First-principles data

crystal, space group, functional, remark, magnetic moment per formula unit [μB]
CuNi2Fe3(PO4)6, R3, r2SCAN+U, -, 15.1
CsCuZrSe3, Cmcm, r2SCAN+rVV10, -, 0.00
tetragonal Ge2MnSeTe2, "I4/mmm, #139", PBEsol, not the ground state, 4.95
orthorhombic NbTe8VW2, "Imm2, #44", HSE06, another spin order may be lower, 2.00
tetragonal GaGe3Mn2Y2, "I-4m2, #119", r2SCAN, -, 0.00
CaTb2Al2GeTe8, P21/m, r2SCAN+rVV10, 4f moments left out, 0.00
orthorhombic B5Cr2Ir3, "Imm2, #44", r2SCAN, -, 0.00
cubic GeMn3, "Pm-3m, #221", PBEsol, other calculations of this phase find no net moment, 5.03
tetragonal CuFePt2, "I4/mmm, #139", r2SCAN, -, 4.0
Cu2FeO2(BO3), P21/c, r2SCAN+U, -, 0.00
orthorhombic Ba2GeH4, "Fmm2, #42", HSE06, -, 0.00
tetragonal Cu4O5, "P-4m2, #115", PBEsol, -, 0.00
TaCo2Al, Fm-3m, TASK, -, 2.0
Fe11Ti4O24, Cc, r2SCAN+U, -, 34.00
monoclinic I5LaO16V, "P21/c, #14", B3LYP, -, 1.00
monoclinic Na3S15Sc7Zr3, "Cm, #8", r2SCAN, -, 0.00
tetragonal Au7Fe, "I4/mmm, #139", LDA, -, 0.00
orthorhombic CrO6Y2, "Ccce, #68", r2SCAN, -, 0.00
CoTeSeBr2, Pm, r2SCAN+rVV10, -, 0.27
monoclinic Mn2O5W, "C2/c, #15", r2SCAN+U, -, 0.00
monoclinic CdO6RuSr2, "C2/m, #12", v2-sregTM, -, 2.00
orthorhombic CoIr3Ni3Ru5, "Imm2, #44", vdW-DF2, another spin order may be lower, 1.53
BaCuInF7, C2/c, r2SCAN, -, 0.00
monoclinic CrLi3Ni4O8, "C2/m, #12", r2SCAN, -, 5.00
orthorhombic H8La2Yb, "Immm, #71", r2SCAN, -, 0.10
tetragonal CdNb2Ni3Sn3, "I-4m2, #119", r2SCAN, -, 0.00
Mn2GeSiAs4, I-4, HSE06, not the ground state, 10.0
Zn4AlO5, I-4, r2SCAN, -, 0.00
trigonal ILi, "P-3m1, #164", r2SCAN+rVV10, -, 0.00
MnTiO4, I41md, r2SCAN+U, -, 0.00
tetragonal CNNdTh, "P4/nmm, #129", r2SCAN, 4f moments left out, 0.00
antiperovskite ClNa3O, -, r2SCAN, -, 0.00